Calculated properties

At the r2SCAN level, Fe₅Te₄ in C2/m, no. 12 shows a magnetic moment per atom of 0.00 μB per atom.
According to r2SCAN, CaZnSi in P63/mmc has a mean atoms-in-molecules (AIM) basin volume for Ca of 14.5 Å^3, a mean atoms-in-molecules (AIM) basin volume for Zn of 20.6 Å^3 and a mean atoms-in-molecules (AIM) basin volume for Si of 28.8 Å^3.
At the r2SCAN level, Sc2InAlN4 in Cmmm shows a min. optical phonon freq. at Γ (imag. as negative) of 140.5 1/cm, a κl,avg (300 K) of 9.145 W/m-K and an average lattice thermal conductivity of the isotopically pure crystal at 300 K of 9.149 W/m-K.
At the HSE06+SOC level, holes in MgHg2S3 in Imm2 shows a thermopower S with 1e+18 carriers/cm³ at 900 K of 714 uV/K, a thermopower S with 1e+19 carriers/cm³ at 900 K of 516 uV/K, a thermopower S with 1e+20 carriers/cm³ at 900 K of 323 uV/K and a thermopower S with 1e+21 carriers/cm³ at 900 K of 152 uV/K.
According to r2SCAN+rVV10, NiBr₂F₈ in P-1, no. 2 has a ΔHf of -1.23 eV per atom.
At the r2SCAN level, LaAg2In in P63/mmc shows a principal EFG component Vzz at the In site of 11.5 ×10²¹ V/m², a ηQ(In) of 0.00, a magnitude of the In quadrupole coupling constant of 214 MHz and a highest pure quadrupole resonance frequency of indium of 35.6 MHz.
At the r2SCAN+rVV10 level, RbSrYCl₆ in P-31c, no. 163 shows a cell volume per atom of 33.7 Å³/atom.
According to r2SCAN+rVV10, I4/mmm MoSi2(110) on Cmc21 Bi2SiO5(100) (remark: this method failed a lab check: work of separation) has a work of separation per unit area of 1.56 J/m².
According to LDA, a sheet of GeS in P3m1 (1 layer) has an energy of cleavage of 0.23 J/m².
At the HISS level, In₄Sn₃Pb in C222, no. 21 shows a mean density of states in a window of roughly ±0.4 eV centred on EF of 0.425 states/eV per atom and a formation energy referenced to the I41/amd phases of InSn and InPb of 1.582 meV atom⁻¹.
At the r2SCAN+rVV10 level, P21/m MoTe2(001) on P42/mmc PtS(100) (remark: this method failed a lab check: work of separation) shows a work of separation per unit area of 1.01 J/m².
At the r2SCAN+rVV10 and r2SCAN level, cadmium chloride in R-3m, no. 166 shows a most intense Raman peak of 233 1/cm, a % of total integrated Raman intensity in the dominant peak of 69, a scattering efficiency of the strongest Raman line of 270 ×10⁻⁹ per cm per sr, a Raman efficiency (total) of 390 ×10⁻⁹ per cm per sr and a directionally averaged high-frequency permittivity of 3.28.
According to r2SCAN+rVV10 with HSE06 band edges, 1L titanium trisulfide contacted by rhenium (0001) (remark: the sheet didn't stay whole; this method failed a lab check: a barrier's change between two contacts, against spectra) has an electron Schottky barrier of 0.0537 eV and a hole Schottky barrier of 1.06 eV.
At the r2SCAN level, Sb₃GaN₂As₂ in Cmm2, no. 35 (with the lattice vectors of In₃GaN₂As₂) shows a min. optical phonon freq. at Γ (imag. as negative) of -146.2 1/cm.
According to HSE06, Pd replacing In (Pd(In)) in a-In₄₀O₆₀ (site-to-site average) (remark: this method missed its lab check; a learned potential made the glass; only 1 of 6 sites gave a value) has a vertical charge transition level above the VBM, charge +1 to 0 of 3.10 eV and a vertical defect level below Ec, charge state +1 to 0 of -0.90 eV.
At the r2SCAN level, Ti₂PtAl₃ in Cmmm, no. 65 shows a bulk elastic modulus of 144 GPa.
At the r2SCAN+rVV10 level, CsTmS₂ in R-3m, no. 166 (absolute temperature 600 K) shows an a-axis phonon thermal conductivity κph of 2.1 W/m-K, a b-axis lattice thermal conductivity of 2.1 W/m-K and a lattice thermal conductivity κl in the c direction of 1.4 W/m-K.
At the G₀W₀@r2SCAN level, Y₄InTe₃ in Cmmm, no. 65 shows a G0W0 quasiparticle lifetime of electrons 2 eV above the Fermi level of 5.8 fs, an electron IMFP at 2 eV (G0W0) of 2.3 nm, an electron IMFP at 5 eV (G0W0) of 0.6 nm, a quasihole lifetime at 2 eV from one-shot GW of 2.6 fs and a hole λ_inel (2 eV, G₀W₀) of 0.8 nm.
At the r2SCAN level, Ag₁₂Al₃Sn in P4/mmm, no. 123 shows an ε″ (interband, 3 eV) of 7.5 and an ε″ (interband, 5 eV) of 4.5.
According to r2SCAN, Fe₆₈Co₁₉Y₁₃ metallic glass (remark: a learned potential made the glass) has a harmonic cV at 500 K of 0.400 kJ/(kg K) and a harmonic cV at 600 K of 0.403 kJ/(kg K).
According to r2SCAN+U, LiFeGe₂O₆ in C2/c, no. 15 has an average QTAIM charge of Li of 0.92 e, an average QTAIM charge of Fe of 1.98 e, an average QTAIM charge of Ge of 2.50 e and an average QTAIM charge of O of -1.32 e.
According to r2SCAN+rVV10 with HSE06 band edges, orthorhombic Ti₃B₄ (001)/cubic ScAuSn (110) (remark: this method failed a lab check: a barrier's change between two metals on one substrate) has an electron Schottky barrier of 0.29 eV and a hole Schottky barrier of -0.14 eV.
At the MACE-MPA-0 (machine-learned potential) level, MnCu₂TeO₆ in R3, no. 146 (under biaxial strain of -0.75% in the (0001) plane) shows an energy difference ΔE with respect to the unstrained lattice of 0.999 meV atom⁻¹ and a ⟨σ∥⟩ (tension positive) of -1.841 GPa.
According to r2SCAN, the 99Ru Mössbauer spectrum of C15 Laves phase GdRu2 in Fd-3m has a Ru IS vs. Ru metal of 0.13 mm/s, an e²qQ for Ru of -0.42 mm/s, a principal EFG component Vzz at the Ru site of -5.46 ×10²¹ V/m² and a ηQ(Ru) of 0.00.
At the r2SCAN level, Mg₂Au₅Al in Pbam, no. 55 shows a real part of the relative permittivity at 633 nm of -23 and an imaginary dielectric function ε2(633 nm) of 17.
At the r2SCAN level, CoRh₂Ir in I4/mmm, no. 139 shows an average interband ε₂ between 800 and 2500 nm of 113.
According to r2SCAN, HfNb2Zn6 in R-3m has a computed band gap of 0.00 eV.
At the r2SCAN level, Sc2Sn in P63/mmc shows a worst-axis resistivity scaling figure of merit ρ0 × λ of 32.2 ×10⁻¹⁶ Ω m² and a degree of spin polarization of the current of 7 %.
At the r2SCAN level, the Nb₃Ru₅B₂ (110) surface in P4/mbm, no. 127 (a half layer of Ru termination above B) shows a WF of 4.16 eV.
According to r2SCAN, BiMoO₄F in P2₁/c, no. 14 has a 6s-projected electron count per Bi site in the occupied bands of 1.8, a mean energy of the filled bismuth 6s states measured from the valence band edge of -7.60 eV, a 6p-projected electron count per Bi site in the occupied bands of 1.0, a mean energy of the filled bismuth 6p states measured from the valence band edge of -4.22 eV, a 4d-projected electron count per Mo site in the occupied bands of 3.4 and a mean energy of the filled molybdenum 4d states measured from the valence band edge of -4.04 eV.
At the r2SCAN level, Ca₂Cu₃InGe₄ in P-4m2, no. 115 shows a bulk elastic modulus of 79 GPa.
According to r2SCAN, NaPt₂Cd₃ in P6/mmm, no. 191 has a volumetric mass density of 9.66 g cm⁻³, a cohesion energy of 2.88 eV per atom and a DOS(EF) of 0.289 per eV per atom.